r2SCAN + spin-orbit coupling gives holes in SrCaSb (I4/mmm) (remark: The undoped crystal's own electrons and holes change the coefficient by 10 μV/K or more up to 10¹⁸ per cm³ at 300 K, up to 10²⁰ at 600 K and up to 10²¹ at 900 K, and the second set's often at heavier doping and lower temperature too. Those values, of which some even have their sign reversed, hang on the gap, and on giving electrons and holes the same relaxation time. r2SCAN usually makes a gap too narrow) a S (300 K, doping 1e+18 cm⁻³) of 461 uV/K, a S (300 K, doping 1e+19 cm⁻³) of 472 uV/K, a S (300 K, doping 1e+20 cm⁻³) of 276 uV/K and a S (300 K, doping 1e+21 cm⁻³) of 78 uV/K. HSE06 + spin-orbit coupling gives holes in AgBF4 (Pnma) (remark: The holes are so heavy that they may hop rather than move in bands, which the calculation assumes) a S (300 K, doping 1e+18 cm⁻³) of 831 uV/K, a S (300 K, doping 1e+19 cm⁻³) of 633 uV/K, a S (300 K, doping 1e+20 cm⁻³) of 435 uV/K and a S (300 K, doping 1e+21 cm⁻³) of 236 uV/K. HSE06 + spin-orbit coupling gives n-type conduction in InCd2CuS4 (No. 121) a S (300 K, doping 1e+18 cm⁻³) of -260 uV/K, a S (300 K, doping 1e+19 cm⁻³) of -99 uV/K and a S (300 K, doping 1e+20 cm⁻³) of -27 uV/K. r2SCAN + spin-orbit coupling predicts that n-type conduction in Ba2TeF2 (No. 139) has a S (300 K, doping 1e+18 cm⁻³) of -453 uV/K, a S (300 K, doping 1e+19 cm⁻³) of -260 uV/K, a S (300 K, doping 1e+20 cm⁻³) of -100 uV/K and a S (300 K, doping 1e+21 cm⁻³) of -33 uV/K. HSE06 + spin-orbit coupling predicts that n-type conduction in Zr3Ca2O8 (No. 12) has a S (300 K, doping 1e+18 cm⁻³) of -521 uV/K, a S (300 K, doping 1e+19 cm⁻³) of -325 uV/K, a S (300 K, doping 1e+20 cm⁻³) of -147 uV/K and a S (300 K, doping 1e+21 cm⁻³) of -45 uV/K. r2SCAN + spin-orbit coupling predicts that n-type conduction in ordered Mg0.5Hg0.25Zn0.25S (No. 121) has a S (300 K, doping 1e+18 cm⁻³) of -306 uV/K, a S (300 K, doping 1e+19 cm⁻³) of -131 uV/K and a S (300 K, doping 1e+20 cm⁻³) of -36 uV/K. HSE06 + spin-orbit coupling gives hole transport in AgInO5Se (No. 15) a S (300 K, doping 1e+18 cm⁻³) of 647 uV/K, a S (300 K, doping 1e+19 cm⁻³) of 449 uV/K, a S (300 K, doping 1e+20 cm⁻³) of 255 uV/K and a S (300 K, doping 1e+21 cm⁻³) of 87 uV/K. r2SCAN + spin-orbit coupling predicts that holes in CrB-type SrSi (Cmcm) (remark: The undoped crystal's own electrons and holes change the coefficient by 10 μV/K or more up to 10²¹ per cm³ at 300 K, up to 10²¹ at 600 K and up to 10²¹ at 900 K, and the second set's often at heavier doping and lower temperature too. Those values, of which some even have their sign reversed, hang on the overlap, and on giving electrons and holes the same relaxation time. r2SCAN can close a real gap) has a S (300 K, doping 1e+18 cm⁻³) of 1 uV/K, a S (300 K, doping 1e+19 cm⁻³) of 1 uV/K, a S (300 K, doping 1e+20 cm⁻³) of 1 uV/K and a S (300 K, doping 1e+21 cm⁻³) of 1 uV/K. HSE06 + spin-orbit coupling gives electrons in Sr5Sn3 (I4/mcm) a S (300 K, doping 1e+18 cm⁻³) of -8 uV/K, a S (300 K, doping 1e+19 cm⁻³) of -16 uV/K, a S (300 K, doping 1e+20 cm⁻³) of -49 uV/K and a S (300 K, doping 1e+21 cm⁻³) of -26 uV/K. HSE06 hybrid DFT gives n-type conduction in xenotime-type DyAsO4 a S (300 K, doping 1e+18 cm⁻³) of -389 uV/K, a S (300 K, doping 1e+19 cm⁻³) of -200 uV/K and a S (300 K, doping 1e+20 cm⁻³) of -62 uV/K. HSE06 + spin-orbit coupling gives n-type conduction in NbInCa2O6 (No. 14) a S (300 K, doping 1e+18 cm⁻³) of -501 uV/K, a S (300 K, doping 1e+19 cm⁻³) of -308 uV/K, a S (300 K, doping 1e+20 cm⁻³) of -152 uV/K and a S (300 K, doping 1e+21 cm⁻³) of -63 uV/K. r2SCAN + spin-orbit coupling predicts that hole transport in Al3NaCs2F12 (No. 166) (remark: The holes are so heavy that they may hop rather than move in bands, which the calculation assumes) has a S (300 K, doping 1e+18 cm⁻³) of 827 uV/K, a S (300 K, doping 1e+19 cm⁻³) of 628 uV/K, a S (300 K, doping 1e+20 cm⁻³) of 430 uV/K and a S (300 K, doping 1e+21 cm⁻³) of 230 uV/K.